At the GW (G0W0@r2SCAN) level, In2C3N6 (#12) (-1.5% uniaxial strain parallel to [100]) shows a calculated bandgap of 3.0 eV.
At the r2SCAN level, NiZn (#12) shows a Ni 3d contribution to N(EF) in states per eV per Ni atom of 0.65 and a Zn 3d contribution to N(EF) in states per eV per Zn atom of 0.010.